First-principles data

Compound & Space group & Functional & Result \\
\hline
AgNO3 & R3m & SevenNet-l3i5 (machine-learned potential) & conventional cell volume (hexagonal axes) 201.4 Å³; number of atoms in the cell 15 \\
CuSbSe & Pmn2$_1$, no. 31 & PBEsol & unit cell volume 124.1 Å³; number of atoms in the cell 6 \\
Zr3B4Se & R-3m & r2SCAN & conventional cell volume (hexagonal axes, Z = 3) 300.7 Å³ \\
MgZnHf$_4$N$_6$I$_2$ & I4/mmm, no. 139 & r2SCAN & volume of the conventional unit cell 419.6 Å³; number of atoms in the cell 28 \\
B2 cesium chloride & - & LDA & conventional cell volume 62.23 Å³; number of formula units Z 1 \\
BaCa$_2$SrNb$_2$O$_9$ & P-3m1, no. 164 & AM05 & unit cell volume 237.7 Å³; number of formula units Z 1 \\
RhNi$_3$ & P6$_3$/mmc, no. 194 & SevenNet-l3i5 (machine-learned potential) & cell volume V 94.42 Å³; number of atoms in the cell 8 \\
BiTiO3Cl & C2/m & r2SCAN+rVV10 & volume of the conventional unit cell (Z = 4) 379.9 Å³ \\
Y$_3$ScAg$_4$ & Im-3m, no. 229 & PET-OMAD-S (machine-learned potential) & unit-cell volume 353.3 Å³; number of atoms in the cell 16; volume per atom 22.08 Å³ \\
C15 MgZn$_2$ & - & PBE & cell volume V 390.0 Å³; number of atoms in the cell 24 \\
Ag$_2$TeI$_4$ & I4/m, no. 87 & r2SCAN+rVV10 & unit cell volume (14 atoms) 490.0 Å³; volume per atom 35.00 Å³ \\
β′-ZnAg & Pm-3m, no. 221 & MACE-MPA-0 (machine-learned potential) & volume of the unit cell (2 atoms) 32.18 Å³ \\
Zn3SSeTe & Imm2 & PET-OMAD-S (machine-learned potential) & cell volume 276.5 Å³; number of formula units Z 2; volume per atom 23.04 Å³ \\
Hf$_2$SnS$_6$ & C2/m, no. 12 & rVV10 & unit cell volume 418.4 Å³; number of atoms in the cell 18; volume per atom 23.25 Å³ \\
BaMg$_4$O$_5$ & C2/m, no. 12 & rigid-ion Morse (force field) & conventional cell volume (Z = 2) 241.2 Å³ \\
Ca$_3$Sn & Pm-3m, no. 221 & PBEsol+D3(BJ) & unit cell volume (Z = 1) 114.3 Å³ \\